First-principles data

compound	symmetry	method	remark	result
PtIrB	P3̄m1, No. 164	r2SCAN+rVV10	-	total spin moment 0.00 μB/formula unit
TlIrCrO6	P312	PBEsol+U	doubtful; other calculations of this phase find no net moment	total spin moment per formula unit 1.25 μB
Mg4HgS5	R3m	DFT (r2SCAN)	-	magnetic moment 0.00 μB per formula unit
kieserite-type MgSeO₄·H₂O	-	r2SCAN+rVV10	-	magnetic moment 0.00 μB/formula unit